DFT results

compound  space group  case  method  Seebeck coefficient at 900 K (doping 1e+18 per cm³) [μV/K]  Seebeck coefficient at 900 K (doping 1e+19 per cm³) [μV/K]  Seebeck coefficient at 900 K (doping 1e+20 per cm³) [μV/K]  Seebeck coefficient at 900 K (doping 1e+21 per cm³) [μV/K]
octalithium silicate  #185  n-type carriers  HSE06+SOC  -581  -384  -196  -57